compound  space group  functional  result
GaAl<sub>2</sub>P<sub>2</sub>As  P3m1  GFN1-xTB (tight binding)  unit cell volume 131.7 Å³; number of formula units Z 1; volume per atom 21.95 Å³
KCu4AsTe  R3m  DFT (r2SCAN)  unit cell volume (hexagonal axes, 21 atoms) 406.4 Å³
CaLa<sub>2</sub>InC  P4/mmm  DFT (r2SCAN)  volume of the unit cell 138.6 Å³; number of atoms in the cell 5
Sr<sub>3</sub>Au<sub>2</sub>Sn<sub>4</sub>  C2/m  DFT (r2SCAN)  conventional cell volume 517.9 Å³; number of formula units Z 2
Mg<sub>2</sub>CdTe<sub>3</sub>  Cc  HSEsol  unit-cell volume (Z = 4) 800.4 Å³; volume per atom 33.35 Å³
Cu<sub>2</sub>Ag<sub>5</sub>In<sub>3</sub>  Pm  PET-MAD-S 1.6 (machine-learned potential)  cell volume (10 atoms) 184.1 Å³
Al  Cmcm  DFT-LDA  unit-cell volume (4 atoms) 68.15 Å³
Y<sub>3</sub>N  R-3c  DFT (r2SCAN)  unit cell volume (hexagonal axes, Z = 6) 569.4 Å³; volume per atom 23.73 Å³